Simulation summary

At the r²SCAN level, Pb5S2Se2Te (R3m, no. 160) (-2% axial strain in the [0001] direction) shows a V/N of 29.1 A^3/atom.
According to r²SCAN, YMg2Pt2 (I4/mmm, no. 139) has a V/N of 19.8 A^3/atom.